formula	space group	theory	result
Sn2Th2Sc2O3	I4/mmm, no. 139	DFT (r2SCAN)	cell volume V 352.6 Å³; number of atoms in the cell 18
NiAlMoW5	Pmm2, no. 25	OFR2	cell volume V (Z = 1) 118.7 Å³; volume per atom 14.83 Å³
Sc2O3 (scandium sesquioxide)	P6/mmm, no. 191	DFT-PBEsol	cell volume V 72.81 Å³; number of atoms in the cell 5; volume per atom 14.56 Å³
YAl2N3	Cm	PET-MAD-S 1.6 (machine-learned potential)	cell volume V (24 atoms) 298.0 Å³
Pd6ScCa	P4/mmm, no. 123	DFT (r2SCAN)	cell volume V (8 atoms) 131.3 Å³; volume per atom 16.41 Å³
MgZnSr4	P4/mmm, no. 123	r2SCAN+SOC	cell volume V 241.6 Å³; number of formula units Z 1
Ga4InAs5	Imm2, no. 44	DFT-PBE	cell volume V 497.1 Å³; number of formula units Z 2
Cd2CuCl6	C2/m, no. 12	r2SCAN+rVV10	cell volume V (Z = 2) 419.2 Å³